According to r²SCAN, Sr3Ag2In9 in Immm has an interband ε2 at 0.5 eV of 58, an interband ε2 at 0.75 eV of 44, an interband ε2 at 1 eV of 38, an interband ε2 at 1.25 eV of 45, an interband ε2 at 1.5 eV of 39 and an interband ε2 at 2 eV of 25.

At the r²SCAN level, NiPtZn6 in Fmmm shows a reflectance at a wavelength of 450 nm of 61 %, a reflectance at a wavelength of 550 nm of 67 %, a reflectance at a wavelength of 633 nm of 67 % and a reflectance at a wavelength of 650 nm of 68 %.

According to r2SCAN+SOC, electron carriers in Zn(AsF6)F in Imma has a Seebeck coefficient α for a doping density of 1e+18/cm³ at 300 K of -450 uV/K, a Seebeck coefficient α for a doping density of 1e+19/cm³ at 300 K of -256 uV/K, a Seebeck coefficient α for a doping density of 1e+20/cm³ at 300 K of -94 uV/K and a Seebeck coefficient α for a doping density of 1e+21/cm³ at 300 K of -23 uV/K.

According to r2SCAN+SOC, Ga4SbAs3 in P-43m (remark: The undoped crystal's own electrons and holes change the coefficient by 10 μV/K or more up to 10¹⁸ per cm³ at 600 K and up to 10¹⁹ at 900 K, and the second set's often at heavier doping and lower temperature too. Those values, of which some even have their sign reversed, hang on the gap, and on giving electrons and holes the same relaxation time. r2SCAN usually makes a gap too narrow. HSE06 gives these bands a gap of 0.69 eV) has an undoped electrical conductivity over relaxation time at 300 K of 0.0012 ×10¹⁸ per Ω m s, an undoped electrical conductivity over relaxation time at 600 K of 0.084 ×10¹⁸ per Ω m s and an undoped electrical conductivity over relaxation time at 900 K of 0.43 ×10¹⁸ per Ω m s.

At the r2SCAN+rVV10 level, RbLuMgTe3 in P21/m shows an energy above the convex hull of 23 meV per atom, a cohesive energy of the solid of 3.82 eV atom⁻¹, a ρ_calc of 5.16 g/cm³ and a formation energy per atom including spin-orbit coupling of -1.355 eV atom⁻¹.

At the r²SCAN level, Sc2Ir2Zn in Immm shows a mean imaginary part of the interband dielectric function from 800 to 2500 nm of 32.

At the r²SCAN level, Mg8CuGa2 in C2/m shows a 3d orbital population per Cu atom (occupied states) of 9.9, an occupied Cu 3d band centre relative to EF of -3.33 eV, a 4s orbital population per Ga atom (occupied states) of 1.7, an occupied Ga 4s band centre relative to EF of -6.46 eV, a 4p orbital population per Ga atom (occupied states) of 3.9 and an occupied Ga 4p band centre relative to EF of -2.50 eV.

According to r2SCAN+rVV10, Ca2ZnBiAs in P21/m (at a temperature of 300 K) has a 50% thermal conductivity accumulation frequency of 29 cm-1 and a 90% thermal conductivity accumulation frequency of 95 cm-1.

According to r²SCAN, ordered Hf0.5Ti0.5P in P63mc has a volume-normalized absorption cross section of a small nanosphere in water (400–700 nm) of 16 μm²/μm³ and a volume-normalized absorption cross section of a small nanosphere in water (700–1350 nm) of 5.3 μm²/μm³.

According to r2SCAN+rVV10, a tetragonal WB(001)/rhombohedral Al2O3(01-12) junction has a minimum interfacial distance of 1.50 Å and a dipole potential step across the interface of 0.89 eV.

According to HSE06, ordered Ga0.2Al0.8Sb in Cm has an electron band mass of 0.22 m_e.

According to r2SCAN+rVV10, Na2ThBr6 in Pnnm has a calculated smallest valence-to-conduction band separation at the same k-point of 4.39 eV and a calculated band gap with SOC of 4.26 eV.

At the rev-vdW-DF2 level, Ge3C2 in I-4m2 (at 4 GPa) shows a D(E) averaged from about 0.2 eV below to about 0.2 eV above EF of 0.311 states/eV per atom.

At the HSE06 level, CdSiN2 in I-42d shows a calculated band-gap energy of 3.0 eV.

According to r²SCAN, the (105) surface plane of Cr5B3 in I4/mcm (nonmagnetic calculation) has a surface energy per unit area of 3.9 J/m2.

According to r²SCAN, PtCuSn2 in P-3m1 has a calculated band-gap energy of 0.0 eV.